{"formula": "As₂GeS₅", "sg": "P2₁/c", "xc": "r2SCAN+rVV10", "magnetic moment [μB/formula unit]": 0.00}
{"formula": "Os₂PaRe₆Zr₃", "sg": "P3m1", "xc": "r2SCAN meta-GGA", "magnetic moment [μB per formula unit]": 0.00}
{"formula": "Ga₂LiN₄V", "sg": "Pmn2₁", "xc": "DFT (PBEsol)", "total spin moment [μB/formula unit]": 0.00}
{"formula": "Li2MgH4", "sg": "Pbam", "xc": "r2SCAN+rVV10", "magnetic moment per formula unit [μB]": 0.00}
{"formula": "As₂BaS₆Si", "sg": "P2₁/c", "xc": "r2SCAN meta-GGA", "net magnetic moment [μB/formula unit]": 0.00}
{"formula": "Cu₂Na₁₅Y₃", "sg": "P4/mmm", "xc": "r2SCAN meta-GGA", "total magnetic moment [μB per formula unit]": 0.00}
{"formula": "B₂Ir₂Ta", "sg": "Cc", "xc": "r2SCAN meta-GGA", "net moment per formula unit [μB]": 0.00}
{"formula": "BiH₃La₂", "sg": "C2/m", "xc": "HSE06 hybrid DFT", "net moment per formula unit [μB]": 0.00}